DFT results

orthorhombic GeIn$_4$S$_3$(001) surface [Pmmn], 8.5 Å thick film; optPBE-vdW; work function: 4.52 eV
Sr2ZnGa5 [Cmcm]; r2SCAN meta-GGA; mean Bader charge (Sr): 1.36 e; mean Bader charge (Zn): -0.50 e; mean Bader charge (Ga): -0.44 e
tetragonal C$_4$Ta$_3$Zr [I4/mmm]; r2SCAN, from the Fermi surface; mean plasma frequency: 6.96 eV
cubic C [Fd-3m], Mg substitutional next to a Mg substitutional; HSE06 hybrid DFT; net spin moment (charge -2): 0 μB